DFT results

MoCu5 (Cmmm); DFT (PBEsol); unit cell volume 145.9 Å³; number of atoms in the cell 12; volume per atom 12.16 Å³
ordered In0.6Al0.4Sb (C2, No. 5); DFT (PBE); unit cell volume 675.0 Å³; number of atoms in the cell 20